crystal & space group & system & theory & remark & result \\
\hline
Hf3TaMn3Fe5 & P3m1, No. 156 & - & DFT-r2SCAN & - & number of electrons in occupied 3d states per Fe atom 6.7; centroid of the occupied Fe 3d PDOS (E_F = 0) -2.41 eV \\
C4H6N2O4 & P-1, No. 2 & - & r2SCAN+rVV10 & - & bulk modulus K 21 GPa \\
AgIrTe4 & P2/m, No. 10 & - & r2SCAN+rVV10 & - & elastic constant C44 29.2 GPa; elastic constant C55 26.7 GPa; elastic constant C66 35.4 GPa; elastic constant C15 3.2 GPa; elastic constant C25 -17.3 GPa; elastic constant C35 2.4 GPa \\
PdGeTe & Pca21, No. 29 & - & DFT-r2SCAN & - & interband ε_2 at 3 eV 23; interband ε_2 at 5 eV 6.8 \\
zinc-blende AlSb(100) with a marcasite-type CuSe2(101) overlayer & - & - & r2SCAN+rVV10 & - & shortest nearest-neighbour distance across the interface 2.39 Å; interface dipole (ID) -0.177 eV \\
Hf4ZrRh & P4/mmm, No. 123 & - & DFT-r2SCAN & metallic, and in good metals electrons carry most of the heat & electronic heat conductivity λ_e at 300 K by the Wiedemann–Franz–Lorenz law 15 W/(m K); ratio of bulk modulus to shear modulus 2.32; longitudinal wave velocity 3.94 km s⁻¹; transverse acoustic velocity 2.06 km s⁻¹; Debye-averaged speed of sound 2.31 km s⁻¹; Debye temperature T_D 250 K; minimum phonon thermal conductivity 0.59 W/(m K) \\
Ba2SiSe4 & Ama2, No. 40 & neutral Vac_{Ba} center (8-fold site), supercell size: 28 atoms & PBEsol+SOC & doubtful: the moment doesn't fit the electron count, so bands are partly filled on this k-mesh & M_tot per cell 1.452 μB; highest spin magnetic moment among all atomic sites 0.297 μB; highest atom-resolved orbital moment m_L in absolute value 0.025 μB \\
C17H13BrN4O2 & P-1 & - & r2SCAN+rVV10 & - & number of electrons in occupied 2p states per N atom 3.4; DOS-weighted average of E − E_VBM over occupied N 2p states -4.26 eV; number of electrons in occupied 4p states per Br atom 5.0; DOS-weighted average of E − E_VBM over occupied Br 4p states -2.24 eV \\
hexagonal La2O3 & P-3m1 & Sr on La's site next to Zr on La's site & DFT-HSE06 & the host may rearrange around Sr_La–Zr_La(+1); shallow levels aren't counted & maximum stable charge 1 e \\
BaSr2Mn2Si4O14 & C2, No. 5 & T = 300 K & r2SCAN+U & - & frequency at 50% cumulative lattice thermal conductivity for 100 nm grains 65 1/cm; frequency at 90% cumulative lattice thermal conductivity for 100 nm grains 256 1/cm \\
NaErS2 & R-3m & Mg on Er's site, in the growth that favours it most & r2SCAN with HSE06 band edges & - & E_form at the VBM (q = +1) 0.75 eV; E_form at the VBM (q = 0) 1.00 eV; E_form at the VBM (q = -1) 1.50 eV \\
BaAgPS4 & I-4, No. 82 & - & r2SCAN+rVV10 & - & theoretical band gap 2.6 eV \\